Simulation summary

rock-salt LiCl by LDA → depth of absorption at 30.4 nm by TDDFT 468.6 nm, depth of absorption at 58.4 nm by TDDFT 10.0 nm, reflectance at 30.4 nm by TDDFT 0.25 %, reflectance at 58.4 nm by TDDFT 9.7 %, depth of absorption at 30.4 nm over that at 58.4 nm 46.7
Li2MgS2 (P-3m1) by LDA → depth of absorption at 30.4 nm by TDDFT 691.5 nm, depth of absorption at 58.4 nm by TDDFT 28.4 nm, reflectance at 30.4 nm by TDDFT 0.10 %, reflectance at 58.4 nm by TDDFT 5.1 %, depth of absorption at 30.4 nm over that at 58.4 nm 24.3